With r²SCAN+U, we obtain for Sr3Fe2(SeO3)6 (R-3c, no. 167) (calculated at 600 K) a lattice heat conductivity of 1.3 W/(m·K), a monoisotopic lattice thermal conductivity of 1.3 W/(m·K), a κ_lat (grain size 100 nm) of 1.2 W/(m·K), a phonon thermal diffusivity D_ph of 0.53 mm²/s, an isochoric heat capacity Cv of 2.51 MJ/(m³ K) and a specific-heat-weighted anharmonic phonon linewidth in percent of frequency of 5.1.
With r²SCAN+rVV10, we obtain for YSbS3 (P21/m, no. 11) (calculated at 300 K) a lattice thermal conductivity (κ_l) along [100] of 3.2 W/(m·K), a lattice thermal conductivity along [010] of 5.4 W/(m·K) and a κ_L,c of 2.5 W/(m·K).
With r²SCAN+rVV10, we obtain for Sr2MgBiSb (Cmc21) (at 600 K) a lattice heat conductivity of 0.81 W/(m·K), a monoisotopic lattice thermal conductivity of 0.81 W/(m·K), a κ_lat (grain size 100 nm) of 0.67 W/(m·K), a phonon thermal diffusivity D_ph of 0.68 mm²/s, an isochoric heat capacity Cv of 1.20 MJ/(m³ K) and a specific-heat-weighted anharmonic phonon linewidth in percent of frequency of 4.3.
With r²SCAN, we obtain for orthorhombic ZnGeN2 (Pna21) (at 300 K) a lattice thermal conductivity (κ_l) along [100] of 62 W/(m·K), a lattice thermal conductivity along [010] of 64 W/(m·K) and a κ_L,c of 66 W/(m·K).
Calculations on the strontium manganese titanium oxide Sr2MnTiO6 (Fm-3m, no. 225) (calculated at 300 K) with r²SCAN+U yield a lattice heat conductivity of 10 W/(m·K), a monoisotopic lattice thermal conductivity of 10 W/(m·K), a κ_lat (grain size 100 nm) of 8.1 W/(m·K), a phonon thermal diffusivity D_ph of 3.6 mm²/s, an isochoric heat capacity Cv of 2.86 MJ/(m³ K) and a specific-heat-weighted anharmonic phonon linewidth in percent of frequency of 2.2.
With r²SCAN, we obtain for the zinc aluminum sulfide Zn3Al2S6 (R3, no. 146) (calculated at 300 K) a lattice thermal conductivity (κ_l) along [100] of 12 W/(m·K), a lattice thermal conductivity along [010] of 12 W/(m·K) and a κ_L,c of 11 W/(m·K).
With r²SCAN, we obtain for the copper oxide Cu2O3 (Fdd2, no. 43) (calculated at 300 K) a lattice thermal conductivity (κ_l) along [100] of 37 W/(m·K), a lattice thermal conductivity along [010] of 30 W/(m·K) and a κ_L,c of 16 W/(m·K).
Calculations on AlSiTe (R-3m, no. 166) (calculated at 600 K) with r²SCAN+rVV10 yield a lattice thermal conductivity (κ_l) along [100] of 14 W/(m·K), a lattice thermal conductivity along [010] of 14 W/(m·K) and a κ_L,c of 1.1 W/(m·K).
Calculations on huntite-type YGa3(BO3)4 (R32) (at 600 K) with r²SCAN yield a lattice thermal conductivity (κ_l) along [100] of 2.7 W/(m·K), a lattice thermal conductivity along [010] of 2.7 W/(m·K) and a κ_L,c of 3.3 W/(m·K).
Calculations on the nickel chromium sulfide NiCr2S4 (C2/m, no. 12) (calculated at 300 K) with r²SCAN yield a lattice heat conductivity of 6.4 W/(m·K), a monoisotopic lattice thermal conductivity of 6.4 W/(m·K), a κ_lat (grain size 100 nm) of 4.4 W/(m·K), a phonon thermal diffusivity D_ph of 2.8 mm²/s, an isochoric heat capacity Cv of 2.27 MJ/(m³ K) and a specific-heat-weighted anharmonic phonon linewidth in percent of frequency of 1.5.
With r²SCAN+U, we obtain for the cerium oxide Ce2O3 (P-3m1, no. 164) (calculated at 300 K) a lattice heat conductivity of 3.8 W/(m·K), a monoisotopic lattice thermal conductivity of 3.8 W/(m·K), a κ_lat (grain size 100 nm) of 3.1 W/(m·K), a phonon thermal diffusivity D_ph of 1.7 mm²/s, an isochoric heat capacity Cv of 2.26 MJ/(m³ K) and a specific-heat-weighted anharmonic phonon linewidth in percent of frequency of 4.0.
With r²SCAN, we obtain for BaTm2ZnO5 (Pnma) (at 300 K) a lattice heat conductivity of 4.6 W/(m·K), a monoisotopic lattice thermal conductivity of 4.6 W/(m·K), a κ_lat (grain size 100 nm) of 3.1 W/(m·K), a phonon thermal diffusivity D_ph of 1.7 mm²/s, an isochoric heat capacity Cv of 2.61 MJ/(m³ K) and a specific-heat-weighted anharmonic phonon linewidth in percent of frequency of 2.8.
With r²SCAN+rVV10, we obtain for Y2Te2S (Ibam, no. 72) (calculated at 600 K) a lattice thermal conductivity (κ_l) along [100] of 0.91 W/(m·K), a lattice thermal conductivity along [010] of 1.1 W/(m·K) and a κ_L,c of 0.89 W/(m·K).
Calculations on Nd2MgTiO6 (P21/c) (at 300 K) with r²SCAN yield a lattice heat conductivity of 5.6 W/(m·K), a monoisotopic lattice thermal conductivity of 5.7 W/(m·K), a κ_lat (grain size 100 nm) of 3.3 W/(m·K), a phonon thermal diffusivity D_ph of 2.1 mm²/s, an isochoric heat capacity Cv of 2.71 MJ/(m³ K) and a specific-heat-weighted anharmonic phonon linewidth in percent of frequency of 2.6.
Calculations on Cs2Rb2ZnBi2 (R-3m) (at 300 K) with r²SCAN+rVV10 yield a lattice heat conductivity of 0.46 W/(m·K), a monoisotopic lattice thermal conductivity of 0.46 W/(m·K), a κ_lat (grain size 100 nm) of 0.39 W/(m·K), a phonon thermal diffusivity D_ph of 0.57 mm²/s, an isochoric heat capacity Cv of 0.80 MJ/(m³ K) and a specific-heat-weighted anharmonic phonon linewidth in percent of frequency of 4.9.
Calculations on Cr (Im-3m, no. 229) (calculated at 600 K) with r²SCAN yield a lattice heat conductivity of 150 W/(m·K), a monoisotopic lattice thermal conductivity of 210 W/(m·K), a κ_lat (grain size 100 nm) of 72 W/(m·K), a phonon thermal diffusivity D_ph of 48 mm²/s, an isochoric heat capacity Cv of 3.10 MJ/(m³ K) and a specific-heat-weighted anharmonic phonon linewidth in percent of frequency of 0.14.
Calculations on the potassium sodium zinc oxide KNaZnO2 (C2/c, no. 15) (calculated at 300 K) with r²SCAN yield a lattice thermal conductivity (κ_l) along [100] of 1.9 W/(m·K), a lattice thermal conductivity along [010] of 1.0 W/(m·K) and a κ_L,c of 2.2 W/(m·K).
Calculations on ScOCl (Pmmn, no. 59) (calculated at 600 K) with r²SCAN+rVV10 yield a lattice thermal conductivity (κ_l) along [100] of 6.2 W/(m·K).
With r²SCAN, we obtain for the lithium gallium aluminum selenide Li2GaAlSe4 (I-4, no. 82) (calculated at 300 K) a lattice thermal conductivity (κ_l) along [100] of 8.8 W/(m·K), a lattice thermal conductivity along [010] of 8.8 W/(m·K) and a κ_L,c of 12 W/(m·K).
Calculations on Si2BP (I-42d) (at 300 K) with r²SCAN yield a lattice thermal conductivity (κ_l) along [100] of 160 W/(m·K), a lattice thermal conductivity along [010] of 160 W/(m·K) and a κ_L,c of 160 W/(m·K).
Calculations on YAgW2O8 (C2/m) (at 600 K) with r²SCAN yield a lattice heat conductivity of 0.96 W/(m·K), a monoisotopic lattice thermal conductivity of 0.96 W/(m·K), a κ_lat (grain size 100 nm) of 0.94 W/(m·K), a phonon thermal diffusivity D_ph of 0.32 mm²/s, an isochoric heat capacity Cv of 2.99 MJ/(m³ K) and a specific-heat-weighted anharmonic phonon linewidth in percent of frequency of 7.6.
With r²SCAN+rVV10, we obtain for Ba2Ca2As2O (I4/mmm, no. 139) (calculated at 600 K) a lattice heat conductivity of 1.8 W/(m·K), a monoisotopic lattice thermal conductivity of 1.8 W/(m·K), a κ_lat (grain size 100 nm) of 1.3 W/(m·K), a phonon thermal diffusivity D_ph of 1.2 mm²/s, an isochoric heat capacity Cv of 1.53 MJ/(m³ K) and a specific-heat-weighted anharmonic phonon linewidth in percent of frequency of 4.3.
Calculations on the cadmium beryllium telluride CdBe4Te5 (I-4m2, no. 119) (calculated at 300 K) with r²SCAN+rVV10 yield a lattice heat conductivity of 11 W/(m·K), a monoisotopic lattice thermal conductivity of 12 W/(m·K), a κ_lat (grain size 100 nm) of 5.9 W/(m·K), a phonon thermal diffusivity D_ph of 7.5 mm²/s, an isochoric heat capacity Cv of 1.46 MJ/(m³ K) and a specific-heat-weighted anharmonic phonon linewidth in percent of frequency of 0.65.
Calculations on Na3VOS3 (Cmc21, no. 36) (calculated at 300 K) with r²SCAN yield a lattice thermal conductivity along [010] of 1.2 W/(m·K).